DFT results

Formula & Space group & Functional & Unit cell volume (32 atoms) [Å³] & Volume per atom [Å³] \\
\hline
N5 Ta2 V1 & Cmcm & r2SCAN & 390.1 & 12.19 \\